Calculated properties

[r2SCAN+D4] hexagonal B1 Pt2 (space group No. 194): unit cell volume = 76.02 Å³, number of formula units Z = 2, volume per atom = 12.67 Å³
[PBEsol] trigonal Ag1 Sc1 Se2 (space group No. 164): conventional cell volume (Z = 1) = 83.23 Å³
[SevenNet-l3i5+D3(BJ) (machine-learned potential)] rhombohedral Co4 Ge1 Si3 (space group No. 146): cell volume V (hexagonal axes) = 261.8 Å³, number of formula units Z = 3
[MACE-MPA-0 (machine-learned potential)] LaIr3Pt2 (space group P6/mmm): cell volume = 111.4 Å³, number of formula units Z = 1